1. HfZr2S5Se [P3m1]: PBE+D3(BJ) unit cell volume (9 atoms) 199.2 Å³
2. FeB-type TiSi [Pnma]: vdW-DF2 unit cell volume (8 atoms) 125.9 Å³
3. Ag3AlIn2Te6 [C2]: HSE06 unit cell volume (24 atoms) 791.7 Å³
4. scandium lead tantalum oxide (ScPb2TaO6) [Amm2]: PBEsol unit cell volume 272.6 Å³, number of formula units Z 2
5. hafnium niobium titanium carbide (HfNbTi2C4) [Cm]: SevenNet-0 (machine-learned potential) unit cell volume 178.3 Å³, number of formula units Z 2
6. Ag-Pb compound Ag3Pb [Pm-3m]: EAM (force field) unit cell volume 81.23 Å³, number of atoms in the cell 4
7. nickel digermanide [Fm-3m]: MACE-MPA-0 (machine-learned potential) unit cell volume 193.5 Å³, number of formula units Z 4
8. Na-Li compound NaLi2 [P63/mmc]: r2SCAN unit cell volume 324.8 Å³, number of atoms in the cell 12, volume per atom 27.07 Å³
9. silver aluminum disulfide [Pna21]: r2SCAN unit cell volume 341.0 Å³, number of atoms in the cell 16
10. titanium tantalum vanadium nitride (Ti2TaVN2) [P4mm]: LDA unit cell volume (Z = 1) 68.35 Å³, volume per atom 11.39 Å³
11. Ca2InSb13 [Fm-3m]: r2SCAN+rVV10 unit cell volume (64 atoms) 1895 Å³
12. palladium nickel silicide (PdNi2Si6) [I4/mmm]: PBEsol unit cell volume (Z = 2) 251.7 Å³
13. Fe-Ni-Cu compound FeNi2Cu [P4/mmm]: r2SCAN unit cell volume 44.24 Å³, number of formula units Z 1, volume per atom 11.06 Å³
14. potassium nickel molybdenum oxide (K2NiMo2O8) [Cmce]: r2SCAN+U unit cell volume (Z = 8) 1752 Å³
15. ZrVAs [I4/mmm]: r2SCAN+rVV10 unit cell volume 198.1 Å³, number of atoms in the cell 12
16. Ru-Cu-Al compound RuCu2Al3 [P-3m1]: HSE06 unit cell volume 78.85 Å³, number of atoms in the cell 6, volume per atom 13.14 Å³
17. NaGaCl3Br [Cm]: PBEsol unit cell volume 710.9 Å³, number of atoms in the cell 24
18. beryllium yttrium niobium germanide (Be2YNbGe2) [P-3m1]: r2SCAN unit cell volume 93.21 Å³, number of atoms in the cell 6, volume per atom 15.54 Å³
19. AmO2(IO3)2 [P21/c]: r2SCAN+rVV10 unit cell volume (Z = 2) 342.3 Å³, volume per atom 15.56 Å³
20. Bi2SbS4I [C2/m]: r2SCAN+rVV10 unit cell volume (Z = 2) 423.2 Å³, volume per atom 26.45 Å³
21. Hf2Ti2CN3 [P-3m1]: HSE06 unit cell volume 85.68 Å³, number of atoms in the cell 8
22. Hf2Se3 [C2/c]: PET-OMat-S (machine-learned potential) unit cell volume 451.0 Å³, number of atoms in the cell 20
23. boron arsenide [P-6m2]: LDA unit cell volume 70.81 Å³, number of atoms in the cell 4
24. ordered Sn0.5Ge0.5Te0.5Se0.5 [Pm]: rev-vdW-DF2 unit cell volume (8 atoms) 223.4 Å³, volume per atom 27.92 Å³